Calculated properties

When La₆BiSb₅ (space group C2/m) is calculated with r²SCAN+rVV10, the elastic shear modulus is 32.8 GPa, the E is 82.5 GPa, the negative ratio of transverse to axial strain is 0.26, the mass density is 6.51 g/cm³, the incompressibility K is 56.5 GPa and the Ranganathan–Ostoja-Starzewski anisotropy index is 1.5.
When CsPbCO₃F (space group P6̄m2) is calculated with PBEsol+SOC, the softest optical mode frequency at q = 0 (negative if unstable) is -83.92 cm⁻¹.
We ran r²SCAN on Au₆Zn₆Ga (space group P6/mmm) and found that its DOS(E_F) (with SOC) is 0.26 per eV per atom.
We ran r²SCAN on Co₁₂Ni₁₇ (space group I4̄3m) and found that its site-resolved magnetic moment (Co) is 2.00 μ_B.
When NiRhPd14 (space group Amm2) is calculated with r²SCAN with spin–orbit coupling, the MCA constant is 0.59 MJ/m³, the E_MAE is 0.44 meV per magnetic atom, the anisotropy field B_a is 3.7 T, the magnetic hardness parameter κ is 2.15, the BH_max limit is 32 kJ/m³ and the spin magnetization is 0.40 T.
We ran r²SCAN+rVV10 on Sr₂Fe₂OS₂Br₂ (space group I4/mmm) and found that its cell volume per atom is 20.1 Å3/atom.
We ran PET-MAD-S 1.6 (machine-learned potential) on Cu₄In₃Bi (space group C2/c) and found that its isotropic aggregate V_S is 1.433 km s⁻¹ and its Θ_D (elastic) is 180.3 K.
When La₃Co₂Si₄ (space group C2/m) is calculated with r²SCAN, the logarithmic volume derivative of the magnetic moment is 7.98 and the incompressibility K is 81.8 GPa.
When Pt₃Zn (space group Cmmm) is calculated with r²SCAN, the Drude plasma energy ħΩ_p is 7.03 eV, the Fermi-surface rms average of v_F is 6.32 ×10⁵ m/s, the resistivity–mean free path product (ρλ) is 6.72 ×10⁻¹⁶ Ω m², the minimum plasma frequency is 6.30 eV, the maximum plasma frequency is 8.04 eV and the resistivity–mean free path product along the best axis is 5.00 ×10⁻¹⁶ Ω m².
We ran r²SCAN+U+rVV10 on RbCrCl₃ (space group P1̄) and found that its single-crystal elastic constant C24 is -0.1 GPa, its single-crystal elastic constant C25 is 0.7 GPa, its single-crystal elastic constant C26 is 1.7 GPa, its single-crystal elastic constant C34 is 1.7 GPa, its single-crystal elastic constant C35 is -1.2 GPa and its single-crystal elastic constant C36 is -0.8 GPa.
When Zr₂Ir₃Si₄ (space group Cmce) is calculated with r²SCAN, the optical dielectric constant (real part, 633 nm) is 5.3 and the ε_2 at 633 nm is 19.
When Pd3CuAl4 (space group R3) is calculated with r²SCAN, the absolute value of eQV_zz/h at the copper nucleus is 0.935 MHz and the highest zero-field quadrupole resonance frequency of the Cu nuclei is 0.468 MHz.